With r2SCAN + spin-orbit coupling, we obtain for ZnInGaTe2Se2 in P1 a σ/τ (undoped, best-conducting axis, 900 K) of 0.0012 ×10¹⁸ per Ω m s, an undoped σ/τ along the second-best conducting axis at 900 K of 0.00091 ×10¹⁸ per Ω m s and a smallest eigenvalue of the σ/τ tensor at zero doping and 900 K of 0.00059 ×10¹⁸ per Ω m s.

With r2SCAN + spin-orbit coupling, we obtain for PdGa in P2<sub>1</sub>3 (remark: The undoped crystal's own electrons and holes change the coefficient by 10 μV/K or more up to 10²¹ per cm³ at 300 K, up to 10²¹ at 600 K and up to 10²¹ at 900 K, and the second set's often at heavier doping and lower temperature too. Those values hang on the overlap, and on giving electrons and holes the same relaxation time. HSE06 gives these bands no gap) an undoped electrical conductivity over relaxation time at 300 K of 430 ×10¹⁸ per Ω m s, an undoped electrical conductivity over relaxation time at 600 K of 440 ×10¹⁸ per Ω m s and an undoped electrical conductivity over relaxation time at 900 K of 440 ×10¹⁸ per Ω m s.

With r2SCAN + spin-orbit coupling, we obtain for BiCuSF2 in Cmcm an intrinsic a-axis conductivity normalised by the relaxation time τ at 900 K of 0.00057 ×10¹⁸ per Ω m s, an intrinsic σ/τ along b at 900 K of 0.00058 ×10¹⁸ per Ω m s and a σ<sub>c</sub>/τ (undoped, 900 K) of 0.00025 ×10¹⁸ per Ω m s.

With HSE06 + spin-orbit coupling, we obtain for BaCuN in C2/c an undoped electrical conductivity over relaxation time at 300 K of 2.9e-05 ×10¹⁸ per Ω m s, an undoped electrical conductivity over relaxation time at 600 K of 0.018 ×10¹⁸ per Ω m s and an undoped electrical conductivity over relaxation time at 900 K of 0.21 ×10¹⁸ per Ω m s.

Calculations on Cu<sub>2</sub>SiSeS<sub>2</sub> in Imm2 with HSE06 + spin-orbit coupling yield an intrinsic a-axis conductivity normalised by the relaxation time τ at 600 K of 0.00015 ×10¹⁸ per Ω m s, an intrinsic a-axis conductivity normalised by the relaxation time τ at 900 K of 0.016 ×10¹⁸ per Ω m s, an intrinsic σ/τ along b at 600 K of 1.4e-05 ×10¹⁸ per Ω m s, an intrinsic σ/τ along b at 900 K of 0.0013 ×10¹⁸ per Ω m s, a σ<sub>c</sub>/τ (undoped, 600 K) of 2.3e-05 ×10¹⁸ per Ω m s and a σ<sub>c</sub>/τ (undoped, 900 K) of 0.0023 ×10¹⁸ per Ω m s.

With r2SCAN + spin-orbit coupling, we obtain for SrCuSbOSe2 in P21/m (remark: The undoped crystal's own electrons and holes change the coefficient by 10 μV/K or more up to 10¹⁸ per cm³ at 900 K, and the second set's often at heavier doping and lower temperature too. Those values hang on the gap, and on giving electrons and holes the same relaxation time. r2SCAN usually makes a gap too narrow. HSE06 gives these bands a gap of 1.78 eV) an undoped electrical conductivity over relaxation time at 600 K of 0.00016 ×10¹⁸ per Ω m s and an undoped electrical conductivity over relaxation time at 900 K of 0.012 ×10¹⁸ per Ω m s.

Calculations on NaBaP in P-62m with r2SCAN + spin-orbit coupling yield an intrinsic a-axis conductivity normalised by the relaxation time τ at 600 K of 1e-05 ×10¹⁸ per Ω m s, an intrinsic a-axis conductivity normalised by the relaxation time τ at 900 K of 0.0011 ×10¹⁸ per Ω m s, a σ<sub>c</sub>/τ (undoped, 600 K) of 3.8e-05 ×10¹⁸ per Ω m s and a σ<sub>c</sub>/τ (undoped, 900 K) of 0.0042 ×10¹⁸ per Ω m s.

With HSE06 + spin-orbit coupling, we obtain for RbSb2Se4 in P-1 a σ/τ (undoped, best-conducting axis, 900 K) of 0.0010 ×10¹⁸ per Ω m s, an undoped σ/τ along the second-best conducting axis at 900 K of 0.00050 ×10¹⁸ per Ω m s and a smallest eigenvalue of the σ/τ tensor at zero doping and 900 K of 0.00021 ×10¹⁸ per Ω m s.

With HSE06 + spin-orbit coupling, we obtain for LaZnSn in P6<sub>3</sub>/mmc an undoped electrical conductivity over relaxation time at 300 K of 70 ×10¹⁸ per Ω m s, an undoped electrical conductivity over relaxation time at 600 K of 70 ×10¹⁸ per Ω m s and an undoped electrical conductivity over relaxation time at 900 K of 71 ×10¹⁸ per Ω m s.

With r2SCAN + spin-orbit coupling, we obtain for Aurivillius-phase BBN an undoped electrical conductivity over relaxation time at 900 K of 0.00010 ×10¹⁸ per Ω m s.

Calculations on CaIr<sub>2</sub>B<sub>2</sub> in Fddd with r2SCAN + spin-orbit coupling (remark: The undoped crystal's own electrons and holes change the coefficient by 10 μV/K or more up to 10²¹ per cm³ at 300 K, up to 10²¹ at 600 K and up to 10²¹ at 900 K, and the second set's often at heavier doping and lower temperature too. Those values hang on the overlap, and on giving electrons and holes the same relaxation time. r2SCAN can close a real gap. HSE06 gives these bands no gap) yield an undoped electrical conductivity over relaxation time at 300 K of 110 ×10¹⁸ per Ω m s, an undoped electrical conductivity over relaxation time at 600 K of 120 ×10¹⁸ per Ω m s and an undoped electrical conductivity over relaxation time at 900 K of 120 ×10¹⁸ per Ω m s.

Calculations on HgCdTe2 in Cm with r2SCAN + spin-orbit coupling (remark: The undoped crystal's own electrons and holes change the coefficient by 10 μV/K or more up to 10¹⁸ per cm³ at 300 K, up to 10¹⁹ at 600 K and up to 10¹⁹ at 900 K, and the second set's often at heavier doping and lower temperature too. Those values, of which some even have their sign reversed, hang on the gap, and on giving electrons and holes the same relaxation time. r2SCAN usually makes a gap too narrow. HSE06 gives these bands a gap of 0.46 eV) yield a smallest eigenvalue of the σ/τ tensor at zero doping and 300 K of 0.12 ×10¹⁸ per Ω m s, a smallest eigenvalue of the σ/τ tensor at zero doping and 600 K of 0.60 ×10¹⁸ per Ω m s and a smallest eigenvalue of the σ/τ tensor at zero doping and 900 K of 1.3 ×10¹⁸ per Ω m s.

Calculations on Ba<sub>2</sub>SnSbAs in P2<sub>1</sub>/m with r2SCAN + spin-orbit coupling (remark: The undoped crystal's own electrons and holes change the coefficient by 10 μV/K or more up to 10¹⁹ per cm³ at 300 K, up to 10²⁰ at 600 K and up to 10²⁰ at 900 K, and the second set's often at heavier doping and lower temperature too. Those values, of which some even have their sign reversed, hang on the gap, and on giving electrons and holes the same relaxation time. r2SCAN usually makes a gap too narrow. HSE06 gives these bands a gap of 0.28 eV) yield a smallest eigenvalue of the σ/τ tensor at zero doping and 300 K of 0.090 ×10¹⁸ per Ω m s, a smallest eigenvalue of the σ/τ tensor at zero doping and 600 K of 0.51 ×10¹⁸ per Ω m s and a smallest eigenvalue of the σ/τ tensor at zero doping and 900 K of 1.0 ×10¹⁸ per Ω m s.

Calculations on Cd<sub>2</sub>ZnO<sub>3</sub> in Imm2 with r2SCAN + spin-orbit coupling (remark: The undoped crystal's own electrons and holes change the coefficient by 10 μV/K or more up to 10¹⁸ per cm³ at 300 K, up to 10²⁰ at 600 K and up to 10²⁰ at 900 K, and the second set's often at heavier doping and lower temperature too. Those values, of which some even have their sign reversed, hang on the gap, and on giving electrons and holes the same relaxation time. r2SCAN usually makes a gap too narrow. HSE06 gives these bands a gap of 1.25 eV) yield an intrinsic a-axis conductivity normalised by the relaxation time τ at 300 K of 0.033 ×10¹⁸ per Ω m s, an intrinsic a-axis conductivity normalised by the relaxation time τ at 600 K of 0.62 ×10¹⁸ per Ω m s, an intrinsic a-axis conductivity normalised by the relaxation time τ at 900 K of 1.9 ×10¹⁸ per Ω m s, an intrinsic σ/τ along b at 300 K of 0.038 ×10¹⁸ per Ω m s, an intrinsic σ/τ along b at 600 K of 0.69 ×10¹⁸ per Ω m s and an intrinsic σ/τ along b at 900 K of 2.1 ×10¹⁸ per Ω m s.

With HSE06 + spin-orbit coupling, we obtain for LaCuSn in P6<sub>3</sub>/mmc an intrinsic a-axis conductivity normalised by the relaxation time τ at 300 K of 140 ×10¹⁸ per Ω m s, an intrinsic a-axis conductivity normalised by the relaxation time τ at 600 K of 140 ×10¹⁸ per Ω m s, an intrinsic a-axis conductivity normalised by the relaxation time τ at 900 K of 140 ×10¹⁸ per Ω m s, a σ<sub>c</sub>/τ (undoped, 300 K) of 42 ×10¹⁸ per Ω m s, a σ<sub>c</sub>/τ (undoped, 600 K) of 44 ×10¹⁸ per Ω m s and a σ<sub>c</sub>/τ (undoped, 900 K) of 49 ×10¹⁸ per Ω m s.

Calculations on CaIn<sub>2</sub>P<sub>2</sub> in R-3m with r2SCAN + spin-orbit coupling (remark: The undoped crystal's own electrons and holes change the coefficient by 10 μV/K or more up to 10¹⁸ per cm³ at 900 K, and the second set's often at heavier doping and lower temperature too. Those values hang on the gap, and on giving electrons and holes the same relaxation time. r2SCAN usually makes a gap too narrow. HSE06 gives these bands a gap of 1.12 eV) yield an undoped electrical conductivity over relaxation time at 600 K of 0.0016 ×10¹⁸ per Ω m s and an undoped electrical conductivity over relaxation time at 900 K of 0.045 ×10¹⁸ per Ω m s.

Calculations on LaIrSi-type BaPtAs with r2SCAN + spin-orbit coupling (remark: The undoped crystal's own electrons and holes change the coefficient by 10 μV/K or more up to 10²¹ per cm³ at 300 K, up to 10²¹ at 600 K and up to 10²¹ at 900 K, and the second set's often at heavier doping and lower temperature too. Those values, of which some even have their sign reversed, hang on the overlap, and on giving electrons and holes the same relaxation time. r2SCAN can close a real gap. HSE06 gives these bands no gap) yield an undoped electrical conductivity over relaxation time at 300 K of 39 ×10¹⁸ per Ω m s, an undoped electrical conductivity over relaxation time at 600 K of 43 ×10¹⁸ per Ω m s and an undoped electrical conductivity over relaxation time at 900 K of 48 ×10¹⁸ per Ω m s.

With r2SCAN + spin-orbit coupling, we obtain for Ba<sub>2</sub>ZnSbN in P2<sub>1</sub>/m (remark: The undoped crystal's own electrons and holes change the coefficient by 10 μV/K or more up to 10¹⁸ per cm³ at 600 K and up to 10¹⁹ at 900 K, and the second set's often at heavier doping and lower temperature too. Those values hang on the gap, and on giving electrons and holes the same relaxation time. r2SCAN usually makes a gap too narrow. HSE06 gives these bands a gap of 0.96 eV) a smallest eigenvalue of the σ/τ tensor at zero doping and 300 K of 6.4e-06 ×10¹⁸ per Ω m s, a smallest eigenvalue of the σ/τ tensor at zero doping and 600 K of 0.0067 ×10¹⁸ per Ω m s and a smallest eigenvalue of the σ/τ tensor at zero doping and 900 K of 0.077 ×10¹⁸ per Ω m s.

Calculations on beta-BaCu<sub>4</sub>S<sub>3</sub> with HSE06 + spin-orbit coupling yield an intrinsic a-axis conductivity normalised by the relaxation time τ at 600 K of 0.0010 ×10¹⁸ per Ω m s, an intrinsic a-axis conductivity normalised by the relaxation time τ at 900 K of 0.031 ×10¹⁸ per Ω m s, an intrinsic σ/τ along b at 600 K of 0.00035 ×10¹⁸ per Ω m s, an intrinsic σ/τ along b at 900 K of 0.011 ×10¹⁸ per Ω m s, a σ<sub>c</sub>/τ (undoped, 600 K) of 0.00073 ×10¹⁸ per Ω m s and a σ<sub>c</sub>/τ (undoped, 900 K) of 0.023 ×10¹⁸ per Ω m s.

Calculations on La<sub>3</sub>WN<sub>5</sub> in I4/mcm with HSE06 + spin-orbit coupling yield an intrinsic a-axis conductivity normalised by the relaxation time τ at 900 K of 0.0014 ×10¹⁸ per Ω m s and a σ<sub>c</sub>/τ (undoped, 900 K) of 0.00066 ×10¹⁸ per Ω m s.

Calculations on KInTe2 in I4/mcm with HSE06 + spin-orbit coupling yield an undoped electrical conductivity over relaxation time at 900 K of 0.00045 ×10¹⁸ per Ω m s.

With HSE06 + spin-orbit coupling, we obtain for SrZnSi in P63/mmc an intrinsic a-axis conductivity normalised by the relaxation time τ at 300 K of 42 ×10¹⁸ per Ω m s, an intrinsic a-axis conductivity normalised by the relaxation time τ at 600 K of 47 ×10¹⁸ per Ω m s, an intrinsic a-axis conductivity normalised by the relaxation time τ at 900 K of 55 ×10¹⁸ per Ω m s, a σ<sub>c</sub>/τ (undoped, 300 K) of 9.0 ×10¹⁸ per Ω m s, a σ<sub>c</sub>/τ (undoped, 600 K) of 11 ×10¹⁸ per Ω m s and a σ<sub>c</sub>/τ (undoped, 900 K) of 13 ×10¹⁸ per Ω m s.

Calculations on Pt<sub>5</sub>AlP in P4/mmm with r2SCAN + spin-orbit coupling (remark: The undoped crystal's own electrons and holes change the coefficient by 10 μV/K or more up to 10²⁰ per cm³ at 300 K, up to 10²¹ at 600 K and up to 10²¹ at 900 K, and the second set's often at heavier doping and lower temperature too. Those values, of which some even have their sign reversed, hang on the overlap, and on giving electrons and holes the same relaxation time. r2SCAN can close a real gap. HSE06 gives these bands no gap) yield an undoped electrical conductivity over relaxation time at 300 K of 170 ×10¹⁸ per Ω m s, an undoped electrical conductivity over relaxation time at 600 K of 170 ×10¹⁸ per Ω m s and an undoped electrical conductivity over relaxation time at 900 K of 180 ×10¹⁸ per Ω m s.

Calculations on Ti<sub>2</sub>TlC MAX phase with HSE06 + spin-orbit coupling yield an undoped electrical conductivity over relaxation time at 300 K of 310 ×10¹⁸ per Ω m s, an undoped electrical conductivity over relaxation time at 600 K of 310 ×10¹⁸ per Ω m s and an undoped electrical conductivity over relaxation time at 900 K of 310 ×10¹⁸ per Ω m s.